First-principles data

Ba4LiAg3P4 [Imm2] | DFT (PBEsol) | volume 25 Å³ per atom
InGa3PSb3 [P3m1], ε_[0001] = -1%, uniaxial | DFT (PBEsol) | volume 28 Å³ per atom